First-principles data

Ba2O4Pt (I4/mmm) by r²SCAN → plasma frequency ωp 2.86 eV, rms Fermi velocity ⟨v_F²⟩^(1/2) 3.23 ×10⁵ m/s, product of electrical resistivity ρ and carrier mean free path λ 25.9 ×10⁻¹⁶ Ω m², smallest intraband plasma frequency 0.32 eV, largest intraband plasma frequency 3.49 eV, resistivity × MFP along the best axis 17.5 ×10⁻¹⁶ Ω m²
ScZr2AlC (P4/mmm) by r²SCAN → plasma frequency ωp 3.77 eV, rms Fermi velocity ⟨v_F²⟩^(1/2) 4.83 ×10⁵ m/s, product of electrical resistivity ρ and carrier mean free path λ 16.8 ×10⁻¹⁶ Ω m², smallest intraband plasma frequency 3.68 eV, largest intraband plasma frequency 3.94 eV, resistivity × MFP along the best axis 15.4 ×10⁻¹⁶ Ω m²
Hf4O (Cmce) by r²SCAN → plasma frequency ωp 3.15 eV, rms Fermi velocity ⟨v_F²⟩^(1/2) 4.00 ×10⁵ m/s, product of electrical resistivity ρ and carrier mean free path λ 20.4 ×10⁻¹⁶ Ω m², smallest intraband plasma frequency 2.39 eV, largest intraband plasma frequency 4.00 eV, resistivity × MFP along the best axis 12.9 ×10⁻¹⁶ Ω m²
GeLa6Mg23 (Fm-3m) by r²SCAN → plasma frequency ωp 2.08 eV, rms Fermi velocity ⟨v_F²⟩^(1/2) 2.46 ×10⁵ m/s, product of electrical resistivity ρ and carrier mean free path λ 33.0 ×10⁻¹⁶ Ω m²
Ba2Cu3InGe4 (P-4m2) by r²SCAN → plasma frequency ωp 3.83 eV, rms Fermi velocity ⟨v_F²⟩^(1/2) 5.79 ×10⁵ m/s, product of electrical resistivity ρ and carrier mean free path λ 20.8 ×10⁻¹⁶ Ω m², smallest intraband plasma frequency 2.32 eV, largest intraband plasma frequency 4.40 eV, resistivity × MFP along the best axis 16.3 ×10⁻¹⁶ Ω m²
Cr2GeN (Cmcm) by r²SCAN → plasma frequency ωp 2.72 eV, rms Fermi velocity ⟨v_F²⟩^(1/2) 2.24 ×10⁵ m/s, product of electrical resistivity ρ and carrier mean free path λ 16.1 ×10⁻¹⁶ Ω m², smallest intraband plasma frequency 2.42 eV, largest intraband plasma frequency 3.23 eV, resistivity × MFP along the best axis 12.0 ×10⁻¹⁶ Ω m²
Ca2Ag3Zn4Al (P-4m2) by r²SCAN → plasma frequency ωp 5.56 eV, rms Fermi velocity ⟨v_F²⟩^(1/2) 7.04 ×10⁵ m/s, product of electrical resistivity ρ and carrier mean free path λ 12.2 ×10⁻¹⁶ Ω m², smallest intraband plasma frequency 3.95 eV, largest intraband plasma frequency 6.21 eV, resistivity × MFP along the best axis 10.0 ×10⁻¹⁶ Ω m²
Au4In7Mg3 (C2/m) by r²SCAN → plasma frequency ωp 5.82 eV, rms Fermi velocity ⟨v_F²⟩^(1/2) 9.30 ×10⁵ m/s, product of electrical resistivity ρ and carrier mean free path λ 14.3 ×10⁻¹⁶ Ω m², smallest intraband plasma frequency 5.32 eV, largest intraband plasma frequency 6.17 eV, resistivity × MFP along the best axis 13.1 ×10⁻¹⁶ Ω m²
As3Se4TeY8 (R-3m) by r2SCAN+rVV10 → plasma frequency ωp 3.75 eV, rms Fermi velocity ⟨v_F²⟩^(1/2) 6.20 ×10⁵ m/s, product of electrical resistivity ρ and carrier mean free path λ 23.1 ×10⁻¹⁶ Ω m², smallest intraband plasma frequency 3.62 eV, largest intraband plasma frequency 4.00 eV, resistivity × MFP along the best axis 20.3 ×10⁻¹⁶ Ω m²
AgBaIn5 (P4/mmm) by r²SCAN → plasma frequency ωp 5.42 eV, rms Fermi velocity ⟨v_F²⟩^(1/2) 8.15 ×10⁵ m/s, product of electrical resistivity ρ and carrier mean free path λ 14.8 ×10⁻¹⁶ Ω m², smallest intraband plasma frequency 4.60 eV, largest intraband plasma frequency 5.78 eV, resistivity × MFP along the best axis 13.4 ×10⁻¹⁶ Ω m²
Ba2Ge3Pd (Fmmm) by r²SCAN → plasma frequency ωp 2.49 eV, rms Fermi velocity ⟨v_F²⟩^(1/2) 3.47 ×10⁵ m/s, product of electrical resistivity ρ and carrier mean free path λ 33.3 ×10⁻¹⁶ Ω m², smallest intraband plasma frequency 1.46 eV, largest intraband plasma frequency 2.95 eV, resistivity × MFP along the best axis 24.8 ×10⁻¹⁶ Ω m²
LaNiRu2Ga4 (R-3m) by r²SCAN → plasma frequency ωp 4.11 eV, rms Fermi velocity ⟨v_F²⟩^(1/2) 4.48 ×10⁵ m/s, product of electrical resistivity ρ and carrier mean free path λ 14.5 ×10⁻¹⁶ Ω m², smallest intraband plasma frequency 2.35 eV, largest intraband plasma frequency 4.75 eV, resistivity × MFP along the best axis 11.4 ×10⁻¹⁶ Ω m²
La2MgRh2 (P4/mbm) by r²SCAN → plasma frequency ωp 2.28 eV, rms Fermi velocity ⟨v_F²⟩^(1/2) 4.49 ×10⁵ m/s, product of electrical resistivity ρ and carrier mean free path λ 45.7 ×10⁻¹⁶ Ω m², smallest intraband plasma frequency 1.57 eV, largest intraband plasma frequency 2.56 eV, resistivity × MFP along the best axis 37.5 ×10⁻¹⁶ Ω m²
MgSrZn (P-62m) by r²SCAN → plasma frequency ωp 4.16 eV, rms Fermi velocity ⟨v_F²⟩^(1/2) 5.30 ×10⁵ m/s, product of electrical resistivity ρ and carrier mean free path λ 16.6 ×10⁻¹⁶ Ω m², smallest intraband plasma frequency 3.88 eV, largest intraband plasma frequency 4.67 eV, resistivity × MFP along the best axis 12.3 ×10⁻¹⁶ Ω m²
InIr5Ti4 (P4/mmm) by r²SCAN → plasma frequency ωp 4.63 eV, rms Fermi velocity ⟨v_F²⟩^(1/2) 3.51 ×10⁵ m/s, product of electrical resistivity ρ and carrier mean free path λ 8.93 ×10⁻¹⁶ Ω m², smallest intraband plasma frequency 1.12 eV, largest intraband plasma frequency 5.61 eV, resistivity × MFP along the best axis 6.15 ×10⁻¹⁶ Ω m²
NiCuSn2 (P-3m1) by r²SCAN → plasma frequency ωp 6.99 eV, rms Fermi velocity ⟨v_F²⟩^(1/2) 9.40 ×10⁵ m/s, product of electrical resistivity ρ and carrier mean free path λ 9.71 ×10⁻¹⁶ Ω m², smallest intraband plasma frequency 5.82 eV, largest intraband plasma frequency 7.51 eV, resistivity × MFP along the best axis 8.77 ×10⁻¹⁶ Ω m²
Au6HfZr2 (C2/m) by r²SCAN → plasma frequency ωp 3.23 eV, rms Fermi velocity ⟨v_F²⟩^(1/2) 4.05 ×10⁵ m/s, product of electrical resistivity ρ and carrier mean free path λ 20.4 ×10⁻¹⁶ Ω m², smallest intraband plasma frequency 2.83 eV, largest intraband plasma frequency 3.67 eV, resistivity × MFP along the best axis 15.3 ×10⁻¹⁶ Ω m²
Nb9Pt4Ge (I4/mcm) by r²SCAN → plasma frequency ωp 2.24 eV, rms Fermi velocity ⟨v_F²⟩^(1/2) 2.00 ×10⁵ m/s, product of electrical resistivity ρ and carrier mean free path λ 21.8 ×10⁻¹⁶ Ω m², smallest intraband plasma frequency 2.00 eV, largest intraband plasma frequency 2.66 eV, resistivity × MFP along the best axis 16.7 ×10⁻¹⁶ Ω m²
Ba3Pt4Bi4 (P-1) by r2SCAN+rVV10 → plasma frequency ωp 2.85 eV, rms Fermi velocity ⟨v_F²⟩^(1/2) 4.19 ×10⁵ m/s, product of electrical resistivity ρ and carrier mean free path λ 26.6 ×10⁻¹⁶ Ω m², smallest intraband plasma frequency 2.57 eV, largest intraband plasma frequency 3.14 eV, resistivity × MFP along the best axis 22.8 ×10⁻¹⁶ Ω m²
BiPd5Se (P4/mmm) by r²SCAN → plasma frequency ωp 4.20 eV, rms Fermi velocity ⟨v_F²⟩^(1/2) 4.57 ×10⁵ m/s, product of electrical resistivity ρ and carrier mean free path λ 13.5 ×10⁻¹⁶ Ω m², smallest intraband plasma frequency 3.98 eV, largest intraband plasma frequency 4.31 eV, resistivity × MFP along the best axis 12.5 ×10⁻¹⁶ Ω m²
Zr4NiGe (P4/mcc) by r²SCAN → plasma frequency ωp 2.70 eV, rms Fermi velocity ⟨v_F²⟩^(1/2) 2.53 ×10⁵ m/s, product of electrical resistivity ρ and carrier mean free path λ 19.0 ×10⁻¹⁶ Ω m², smallest intraband plasma frequency 2.25 eV, largest intraband plasma frequency 3.43 eV, resistivity × MFP along the best axis 12.6 ×10⁻¹⁶ Ω m²
CoIn8Sc2 (P4/mmm) by r²SCAN → plasma frequency ωp 4.24 eV, rms Fermi velocity ⟨v_F²⟩^(1/2) 6.24 ×10⁵ m/s, product of electrical resistivity ρ and carrier mean free path λ 18.5 ×10⁻¹⁶ Ω m², smallest intraband plasma frequency 3.03 eV, largest intraband plasma frequency 4.73 eV, resistivity × MFP along the best axis 15.5 ×10⁻¹⁶ Ω m²
Ba4AsP2 (I-42d) by r2SCAN+rVV10 → plasma frequency ωp 1.26 eV, rms Fermi velocity ⟨v_F²⟩^(1/2) 1.42 ×10⁵ m/s, product of electrical resistivity ρ and carrier mean free path λ 52.6 ×10⁻¹⁶ Ω m², smallest intraband plasma frequency 1.25 eV, largest intraband plasma frequency 1.26 eV, resistivity × MFP along the best axis 51.7 ×10⁻¹⁶ Ω m²
FeNb5W4 (P4/mmm) by r²SCAN → plasma frequency ωp 5.48 eV, rms Fermi velocity ⟨v_F²⟩^(1/2) 5.81 ×10⁵ m/s, product of electrical resistivity ρ and carrier mean free path λ 10.5 ×10⁻¹⁶ Ω m², smallest intraband plasma frequency 4.01 eV, largest intraband plasma frequency 6.08 eV, resistivity × MFP along the best axis 8.57 ×10⁻¹⁶ Ω m²
Hf2Pt9In (P4/mmm) by r²SCAN → plasma frequency ωp 2.76 eV, rms Fermi velocity ⟨v_F²⟩^(1/2) 3.69 ×10⁵ m/s, product of electrical resistivity ρ and carrier mean free path λ 26.6 ×10⁻¹⁶ Ω m², smallest intraband plasma frequency 2.37 eV, largest intraband plasma frequency 2.93 eV, resistivity × MFP along the best axis 24.0 ×10⁻¹⁶ Ω m²
Mn2O4Tl (C2/c) by r2SCAN+U → plasma frequency ωp 1.10 eV, rms Fermi velocity ⟨v_F²⟩^(1/2) 2.03 ×10⁵ m/s, product of electrical resistivity ρ and carrier mean free path λ 96.8 ×10⁻¹⁶ Ω m², smallest intraband plasma frequency 0.87 eV, largest intraband plasma frequency 1.33 eV, resistivity × MFP along the best axis 66.2 ×10⁻¹⁶ Ω m²
Ta4FeGe3 (I4/mcm) by r²SCAN → plasma frequency ωp 2.46 eV, rms Fermi velocity ⟨v_F²⟩^(1/2) 2.95 ×10⁵ m/s, product of electrical resistivity ρ and carrier mean free path λ 26.1 ×10⁻¹⁶ Ω m², smallest intraband plasma frequency 2.21 eV, largest intraband plasma frequency 2.90 eV, resistivity × MFP along the best axis 21.2 ×10⁻¹⁶ Ω m²
CuPdSb2 (P-3m1) by r²SCAN → plasma frequency ωp 6.62 eV, rms Fermi velocity ⟨v_F²⟩^(1/2) 9.40 ×10⁵ m/s, product of electrical resistivity ρ and carrier mean free path λ 11.0 ×10⁻¹⁶ Ω m², smallest intraband plasma frequency 5.97 eV, largest intraband plasma frequency 6.91 eV, resistivity × MFP along the best axis 10.2 ×10⁻¹⁶ Ω m²
La2MgN (R3m) by r2SCAN+rVV10 → plasma frequency ωp 2.64 eV, rms Fermi velocity ⟨v_F²⟩^(1/2) 4.41 ×10⁵ m/s, product of electrical resistivity ρ and carrier mean free path λ 34.8 ×10⁻¹⁶ Ω m², smallest intraband plasma frequency 1.64 eV, largest intraband plasma frequency 3.01 eV, resistivity × MFP along the best axis 28.0 ×10⁻¹⁶ Ω m²
YZn3 (Pnma) by r²SCAN → plasma frequency ωp 3.77 eV, rms Fermi velocity ⟨v_F²⟩^(1/2) 4.83 ×10⁵ m/s, product of electrical resistivity ρ and carrier mean free path λ 17.7 ×10⁻¹⁶ Ω m², smallest intraband plasma frequency 3.19 eV, largest intraband plasma frequency 4.24 eV, resistivity × MFP along the best axis 13.9 ×10⁻¹⁶ Ω m²
CoZn3Zr4 (P4/mmm) by r²SCAN → plasma frequency ωp 2.03 eV, rms Fermi velocity ⟨v_F²⟩^(1/2) 2.46 ×10⁵ m/s, product of electrical resistivity ρ and carrier mean free path λ 32.1 ×10⁻¹⁶ Ω m², smallest intraband plasma frequency 1.19 eV, largest intraband plasma frequency 2.34 eV, resistivity × MFP along the best axis 24.6 ×10⁻¹⁶ Ω m²
Mg4Sn (Imma) by r²SCAN → plasma frequency ωp 5.48 eV, rms Fermi velocity ⟨v_F²⟩^(1/2) 8.64 ×10⁵ m/s, product of electrical resistivity ρ and carrier mean free path λ 14.9 ×10⁻¹⁶ Ω m², smallest intraband plasma frequency 4.85 eV, largest intraband plasma frequency 6.01 eV, resistivity × MFP along the best axis 12.6 ×10⁻¹⁶ Ω m²